We ran r2SCAN+rVV10 on C16H16CoN2O4 (P-1) and found that its B/G is 2.25, its longitudinal elastic wave velocity (vl) is 4.56 km/s, its transverse wave speed cT is 2.41 km/s, its average sound speed v_avg is 2.69 km/s, its Debye temperature (ΘD) is 386 K and its minimum lattice thermal conductivity is 1.2 W/(m·K).

When a disordered solid solution of (BaxSr1−x)2CuO3 (x = 0.75) (Immm) is calculated with r2SCAN, the energy of mixing is 12.3 meV/atom, the regular-solution interaction parameter is 0.196 eV per shared site, the spin magnetisation per atom is 0.00 μB/atom, the D_calc is 6.10 g/cc and the departure of the cell volume from Vegard's law (positive if larger) is 0.2 %.

When GaAlS3 (Cc) is calculated with r2SCAN+D3(BJ)-ATM, the min. optical phonon freq. at Γ (imag. as negative) is 83.49 1/cm, the average high-frequency dielectric constant is 5.018 and the n_avg (long-wavelength limit, mean over directions) is 2.240.

When Zr2SSeTe2 (P3m1) (at 1.5 GPa) is calculated with rVV10, the volume is 27 Å³/atom.

We ran rev-vdW-DF2 on MgAl2S4 (R-3m) and found that its ΔHf is -1.3 eV atom⁻¹.

We ran r2SCAN on Cs3Sr(BO3)2 (P-3m1) and found that its reflectivity at 450 nm is 6 %, its reflectivity at 550 nm is 5 %, its reflectivity at 633 nm is 4 % and its reflectivity at 650 nm is 4 %.

We ran r2SCAN on the (103) surface of Mg2Al3Si5 (P4/mmm) and found that its surface energy σ is 0.5 J/m2.

We ran r2SCAN shifted to the HSE06 gap on Na4PdIn3O8 (C2/m) and found that its calculated offset of the absorption onset above the band gap is 0.06 eV, its photon energy hν at the 10 per micron onset of direct absorption is 2.57 eV, its linear absorption coefficient (direct transitions, 589 nm) is 0.00 per μm and its ideal solar cell efficiency η (thickness L = 0.5 μm, direct absorption) is 15.6 %.